DFT results

At the r²SCAN level, Ca$_8$In$_2$Bi [Immm, #71] shows a net spin moment (with spin-orbit coupling) of 0.69 μB per formula unit.
At the r2SCAN+U+rVV10 level, NaTi$_2$I$_6$ [C2, #5] shows a net spin moment (with spin-orbit coupling) of 3.01 μB per formula unit.
According to r2SCAN+rVV10, BaSr$_3$Ir [Cmc2$_1$, #36] has a net spin moment (with spin-orbit coupling) of 0.34 μB per formula unit.
According to r2SCAN+rVV10, CuMnTe$_3$ [P-1, #2] has a net spin moment (with spin-orbit coupling) of 3.54 μB per formula unit.
At the r²SCAN level, WNi$_{12}$In$_3$ [P4/mmm, #123] shows a net spin moment (with spin-orbit coupling) of 1.08 μB per formula unit.
According to r²SCAN, Sc$_2$HfZn$_3$ [P4/mmm, #123] has a net spin moment (with spin-orbit coupling) of 0.60 μB per formula unit.
According to r²SCAN, Rb$_2$AlTe$_3$O$_{12}$ [R-3m, #166] has a net spin moment (with spin-orbit coupling) of 1.00 μB per formula unit.
At the r²SCAN level, Zr$_3$AuC$_2$ [P6$_3$/mmc, #194] shows a net spin moment (with spin-orbit coupling) of 0.44 μB per formula unit.
According to r²SCAN, Ac$_3$I$_2$O$_{10}$ [I4/mmm, #139] has a net spin moment (with spin-orbit coupling) of 0.84 μB per formula unit.
According to r²SCAN, Ba$_5$PtN [C2/c, #15] has a net spin moment (with spin-orbit coupling) of 0.40 μB per formula unit.
At the r²SCAN level, Ti$_5$B$_2$Sb [I4/mcm, #140] shows a net spin moment (with spin-orbit coupling) of 2.54 μB per formula unit.
According to r²SCAN, W$_2$MnFe$_5$B$_2$ [P4/mbm, #127] has a net spin moment (with spin-orbit coupling) of 0.92 μB per formula unit.